Calculated properties

1. Na2GaAlS4 (I-4): r²SCAN E_hull 1 meV atom⁻¹, cohesion energy 3.83 eV per atom, crystal density 2.49 g/cc
2. orthorhombic Np3O7F (Cmmm): r²SCAN+U E_hull 58 meV atom⁻¹, crystal density 8.30 g/cc
3. monoclinic K2LaInBr6 (P2_1/c): r²SCAN+rVV10 E_hull 67 meV atom⁻¹, cohesion energy 3.58 eV per atom, crystal density 3.73 g/cc
4. elpasolite K2NaFeF6: r²SCAN+U E_hull 0.0 meV atom⁻¹, crystal density 3.16 g/cc
5. tetragonal AuF (I4_1/amd): r²SCAN E_hull 164 meV atom⁻¹, cohesion energy 2.77 eV per atom, crystal density 9.27 g/cc, DFT+SOC formation energy -0.600 eV per atom
6. MgV6O5F19 (P1): r²SCAN+U+rVV10 E_hull 49 meV atom⁻¹, crystal density 3.33 g/cc
7. CsFe2S3 (Cmcm): r²SCAN+rVV10 E_hull 0.0 meV atom⁻¹, cohesion energy 4.26 eV per atom, crystal density 3.80 g/cc
8. monoclinic Na2Tl2PdO6 (C2/m): r²SCAN E_hull 37 meV atom⁻¹, cohesion energy 3.52 eV per atom, crystal density 7.12 g/cc, DFT+SOC formation energy -1.006 eV per atom